Sr₂Mg₂SiGe in #99 by LDA → conventional cell volume 148.1 Å³, number of formula units Z 1
MoFe2B4 in Immm by PBE → unit cell volume 116.2 Å³, number of formula units Z 2
KLiO in #15 by PBE → cell volume V (24 atoms) 396.5 Å³
MnP-type PdGe by PBEsol → conventional cell volume (Z = 4) 126.6 Å³, volume per atom 15.82 Å³